First-principles data

Ba₈IrPtAu₂ in P2/m, #10 was studied in r2SCAN, where its gold 5d occupation number per atom equals 9.9 and its occupied Au 5d band center relative to the Fermi level equals -4.81 eV.
Within r²SCAN+U, K₂FeP₂O₇ in P-42₁m, #113 is found to have an oxygen 2p occupation number per atom of 5.1 and an occupied O 2p band center relative to the valence band maximum of -4.29 eV.
Within r2SCAN, ScZr₂Ni₄Si₄ in Immm, #71 is found to have a silicon 3p occupation number per atom of 3.1 and an occupied Si 3p band center relative to the Fermi level of -3.59 eV.
CsBS₃O₁₁ in P2₁/c, #14 was studied in r2SCAN, where its oxygen 2p occupation number per atom equals 4.8 and its occupied O 2p band center relative to the valence band maximum equals -2.83 eV.
MgHg3Te4 in Pmn21 was studied in r²SCAN+rVV10, where its mercury 5d occupation number per atom equals 10, its occupied Hg 5d band center relative to the valence band maximum equals -6.82 eV, its tellurium 5s occupation number per atom equals 1.9, its occupied Te 5s band center relative to the valence band maximum equals -11.07 eV, its tellurium 5p occupation number per atom equals 5.0 and its occupied Te 5p band center relative to the valence band maximum equals -2.18 eV.
Na₄Yb₂SiP₄ in Cc, #9 was studied in r2SCAN, where its ytterbium 5d occupation number per atom equals 1.7, its ytterbium 4f occupation number per atom equals 13.9, its silicon 3p occupation number per atom equals 2.4, its phosphorus 3p occupation number per atom equals 4.2 and its occupied P 3p band center relative to the Fermi level equals -3.21 eV.
LaIn2Sb2 in Cmcm was studied in r²SCAN+rVV10, where its indium 5p occupation number per atom equals 1.7, its occupied In 5p band center relative to the Fermi level equals -3.54 eV, its antimony 5s occupation number per atom equals 1.6, its occupied Sb 5s band center relative to the Fermi level equals -9.09 eV, its antimony 5p occupation number per atom equals 3.4 and its occupied Sb 5p band center relative to the Fermi level equals -2.47 eV.
NiPd₂Sb₄ in C2/m, #12 was studied in r2SCAN, where its antimony 5p occupation number per atom equals 3.3 and its occupied Sb 5p band center relative to the Fermi level equals -3.49 eV.
Within r²SCAN+U, wesselsite (strontium copper tetrasilicate) is found to have a copper 3d occupation number per atom of 9.2, an occupied Cu 3d band center relative to the valence band maximum of -3.09 eV, a silicon 3p occupation number per atom of 0.9, an occupied Si 3p band center relative to the valence band maximum of -5.42 eV, an oxygen 2p occupation number per atom of 5.2 and an occupied O 2p band center relative to the valence band maximum of -3.42 eV.
BaHoFe₄O₇ in P1, #1 was studied in r²SCAN+U, where its oxygen 2p occupation number per atom equals 5.2 and its occupied O 2p band center relative to the valence band maximum equals -4.10 eV.
Cs₃Sn₄Cl₁₂ in Im-3m, #229 was studied in r²SCAN+rVV10, where its cesium 5p occupation number per atom equals 6.0, its occupied Cs 5p band center relative to the Fermi level equals -8.17 eV, its tin 5s occupation number per atom equals 1.8, its occupied Sn 5s band center relative to the Fermi level equals -5.46 eV, its tin 5p occupation number per atom equals 1.5 and its chlorine 3p occupation number per atom equals 5.5.
Ti₂NbN₃ in Immm, #71 was studied in r2SCAN, where its titanium 3d occupation number per atom equals 2.5, its occupied Ti 3d band center relative to the Fermi level equals -4.08 eV, its niobium 4d occupation number per atom equals 3.5, its occupied Nb 4d band center relative to the Fermi level equals -4.41 eV, its nitrogen 2p occupation number per atom equals 4.2 and its occupied N 2p band center relative to the Fermi level equals -5.81 eV.
Within r²SCAN+rVV10, ordered In₀.₇₅Ga₀.₂₅Bi in P-43m, #215 is found to have a bismuth 6s occupation number per atom of 1.7, an occupied Bi 6s band center relative to the Fermi level of -10.56 eV, a bismuth 6p occupation number per atom of 3.2 and an occupied Bi 6p band center relative to the Fermi level of -2.36 eV.
Within r2SCAN, V₅Sb₄ in I4/m, #87 is found to have a vanadium 3d occupation number per atom of 4.0, an occupied V 3d band center relative to the Fermi level of -1.64 eV, an antimony 5s occupation number per atom of 1.7, an occupied Sb 5s band center relative to the Fermi level of -9.73 eV, an antimony 5p occupation number per atom of 3.6 and an occupied Sb 5p band center relative to the Fermi level of -3.15 eV.
Ba₂RhP in Amm2, #38 was studied in r²SCAN+rVV10, where its barium 5p occupation number per atom equals 6.0, its occupied Ba 5p band center relative to the Fermi level equals -14.08 eV, its rhodium 4d occupation number per atom equals 8.8, its occupied Rh 4d band center relative to the Fermi level equals -2.10 eV, its phosphorus 3p occupation number per atom equals 4.5 and its occupied P 3p band center relative to the Fermi level equals -2.90 eV.
Ba3Hf2TiO9 in P-3m1 was studied in r2SCAN, where its barium 5p occupation number per atom equals 5.9, its occupied Ba 5p band center relative to the valence band maximum equals -10.39 eV, its hafnium 5d occupation number per atom equals 1.8, its occupied Hf 5d band center relative to the valence band maximum equals -2.85 eV, its titanium 3d occupation number per atom equals 2.0 and its occupied Ti 3d band center relative to the valence band maximum equals -2.81 eV.
AcOs₂Si₂ in I4/mmm, #139 was studied in r2SCAN, where its silicon 3p occupation number per atom equals 2.7 and its occupied Si 3p band center relative to the Fermi level equals -3.74 eV.
Y₄Ru₃Rh in P4/mmm, #123 was studied in r2SCAN, where its yttrium 4d occupation number per atom equals 2.0, its occupied Y 4d band center relative to the Fermi level equals -1.91 eV, its ruthenium 4d occupation number per atom equals 7.5, its occupied Ru 4d band center relative to the Fermi level equals -1.44 eV, its rhodium 4d occupation number per atom equals 8.4 and its occupied Rh 4d band center relative to the Fermi level equals -2.21 eV.
HfRe2 in P63/mmc was studied in r2SCAN, where its hafnium 5d occupation number per atom equals 3.0, its occupied Hf 5d band center relative to the Fermi level equals -2.70 eV, its rhenium 5d occupation number per atom equals 5.9 and its occupied Re 5d band center relative to the Fermi level equals -3.29 eV.
Within r2SCAN, PtSiSb in P2₁/c, #14 is found to have a platinum 5d occupation number per atom of 8.9, an occupied Pt 5d band center relative to the valence band maximum of -4.69 eV, a silicon 3p occupation number per atom of 2.7, an occupied Si 3p band center relative to the valence band maximum of -3.98 eV, an antimony 5s occupation number per atom of 1.7 and an occupied Sb 5s band center relative to the valence band maximum of -9.66 eV.
Hf₂V₄Ga₃N₃ in C2/c, #15 was studied in r2SCAN, where its gallium 4p occupation number per atom equals 2.4, its occupied Ga 4p band center relative to the Fermi level equals -3.64 eV, its nitrogen 2p occupation number per atom equals 4.1 and its occupied N 2p band center relative to the Fermi level equals -5.95 eV.
Within r²SCAN+U, Sr₂UNpO₆ in P2₁/c, #14 is found to have a neptunium 5f occupation number per atom of 3.8, an occupied Np 5f band center relative to the valence band maximum of -2.09 eV, an oxygen 2p occupation number per atom of 4.9 and an occupied O 2p band center relative to the valence band maximum of -4.28 eV.
Within r2SCAN, Mn₄Co₄GeSi₃ in Pm, #6 is found to have a manganese 3d occupation number per atom of 5.7, an occupied Mn 3d band center relative to the Fermi level of -2.97 eV, a cobalt 3d occupation number per atom of 8.0, an occupied Co 3d band center relative to the Fermi level of -2.28 eV, a germanium 4s occupation number per atom of 1.4 and an occupied Ge 4s band center relative to the Fermi level of -9.98 eV.
La2Sc2Sn2O in I4/mmm was studied in r2SCAN, where its tin 5s occupation number per atom equals 1.3, its occupied Sn 5s band center relative to the Fermi level equals -7.53 eV, its tin 5p occupation number per atom equals 3.2, its occupied Sn 5p band center relative to the Fermi level equals -2.07 eV, its oxygen 2p occupation number per atom equals 5.0 and its occupied O 2p band center relative to the Fermi level equals -5.83 eV.
Within r²SCAN+rVV10, C2H2Cl2N2PbS2 in P212121 is found to have a chlorine 3p occupation number per atom of 5.5 and an occupied Cl 3p band center relative to the valence band maximum of -1.96 eV.
Hf₆TaIn₅ in Cmmm, #65 was studied in r2SCAN, where its hafnium 5d occupation number per atom equals 3.1, its occupied Hf 5d band center relative to the Fermi level equals -1.73 eV, its tantalum 5d occupation number per atom equals 4.0, its occupied Ta 5d band center relative to the Fermi level equals -1.45 eV, its indium 5s occupation number per atom equals 1.0 and its occupied In 5s band center relative to the Fermi level equals -6.31 eV.
Ti₆Ta₂Mo in P-3, #147 was studied in r2SCAN, where its titanium 3d occupation number per atom equals 2.9, its occupied Ti 3d band center relative to the Fermi level equals -1.50 eV, its tantalum 5d occupation number per atom equals 4.3, its occupied Ta 5d band center relative to the Fermi level equals -1.82 eV, its molybdenum 4d occupation number per atom equals 5.5 and its occupied Mo 4d band center relative to the Fermi level equals -1.93 eV.
Pr₂MgPdO₆ in P2₁/c, #14 was studied in r2SCAN, where its praseodymium 5d occupation number per atom equals 1.2, its occupied Pr 5d band center relative to the valence band maximum equals -2.78 eV, its palladium 4d occupation number per atom equals 7.8, its occupied Pd 4d band center relative to the valence band maximum equals -3.70 eV, its oxygen 2p occupation number per atom equals 5.0 and its occupied O 2p band center relative to the valence band maximum equals -2.34 eV.
Nb₂VSb in Ama2, #40 was studied in r2SCAN, where its niobium 4d occupation number per atom equals 4.5, its occupied Nb 4d band center relative to the Fermi level equals -1.99 eV, its vanadium 3d occupation number per atom equals 4.0, its occupied V 3d band center relative to the Fermi level equals -1.31 eV, its antimony 5s occupation number per atom equals 1.4 and its occupied Sb 5s band center relative to the Fermi level equals -10.69 eV.
Within r2SCAN, CePd₅Ge₃ in Pnma, #62 is found to have a germanium 4s occupation number per atom of 1.4, an occupied Ge 4s band center relative to the Fermi level of -9.18 eV, a germanium 4p occupation number per atom of 2.8 and an occupied Ge 4p band center relative to the Fermi level of -3.72 eV.
CuNb₁₃O₃₃ in C2/m, #12 was studied in r2SCAN, where its copper 3d occupation number per atom equals 9.6, its occupied Cu 3d band center relative to the valence band maximum equals -0.66 eV, its niobium 4d occupation number per atom equals 2.5, its occupied Nb 4d band center relative to the valence band maximum equals -5.12 eV, its oxygen 2p occupation number per atom equals 4.8 and its occupied O 2p band center relative to the valence band maximum equals -3.88 eV.
Zr₅ZnAl₄ in P4/mmm, #123 was studied in r2SCAN, where its zirconium 4d occupation number per atom equals 3.3, its occupied Zr 4d band center relative to the Fermi level equals -1.75 eV, its zinc 3d occupation number per atom equals 9.9, its occupied Zn 3d band center relative to the Fermi level equals -7.24 eV, its aluminum 3p occupation number per atom equals 2.2 and its occupied Al 3p band center relative to the Fermi level equals -2.68 eV.